Q: What does r²SCAN give for CrAs3 (Im-3)?
A: The unsigned quadrupole coupling constant (QCC) of As is 164 MHz and the highest nuclear quadrupole resonance frequency of arsenic is 87.8 MHz.

Q: What does r²SCAN give for tetragonal Ba₂SrNb₅O₁₅ (P4/mbm, tetragonal)?
A: The unsigned quadrupole coupling constant (QCC) of Sr is 1.32 MHz and the highest nuclear quadrupole resonance frequency of strontium is 0.221 MHz.

Task: estimate the r²SCAN+rVV10 result for ScAlSe3 (Ama2).
Answer: unsigned quadrupole coupling constant (QCC) of Al 3.66 MHz and highest nuclear quadrupole resonance frequency of aluminum 1.02 MHz

Q: What does r²SCAN give for tetragonal Ba₂Pt₄ZnAs₃ (P4̄m2, tetragonal)?
A: The unsigned quadrupole coupling constant (QCC) of Zn is 10.2 MHz and the highest nuclear quadrupole resonance frequency of zinc is 3.06 MHz.

Q: What does r²SCAN give for KNbV2O8 (Pnma)?
A: The unsigned quadrupole coupling constant (QCC) of Nb is 15.1 MHz and the highest nuclear quadrupole resonance frequency of niobium is 2.42 MHz.

Q: What does r²SCAN+U give for tetragonal CuCoMnO₄ (P4₁22, tetragonal)?
A: The unsigned quadrupole coupling constant (QCC) of Co is 10.8 MHz, the highest nuclear quadrupole resonance frequency of cobalt is 2.32 MHz, the manganese electric field gradient (Vzz) is -2.72 ×10²¹ V/m², the manganese electric field gradient (EFG) asymmetry parameter is 0.11, the unsigned quadrupole coupling constant (QCC) of Mn is 21.7 MHz and the highest nuclear quadrupole resonance frequency of manganese is 6.49 MHz.

Task: estimate the r²SCAN+rVV10 result for triclinic C₁₂H₁₂N₁₀O₁₀S₂Zn (P1̄, triclinic).
Answer: unsigned quadrupole coupling constant (QCC) of S 12.6 MHz and highest nuclear quadrupole resonance frequency of sulfur 6.51 MHz

Task: estimate the r²SCAN+rVV10 result for BaCaPBr (R3m).
Answer: unsigned quadrupole coupling constant (QCC) of Ca 2.30 MHz, highest nuclear quadrupole resonance frequency of calcium 0.492 MHz, phosphorus electric field gradient (Vzz) 1.23 ×10²¹ V/m², phosphorus electric field gradient (EFG) asymmetry parameter 0.00, bromine electric field gradient (Vzz) -2.06 ×10²¹ V/m² and bromine electric field gradient (EFG) asymmetry parameter 0.00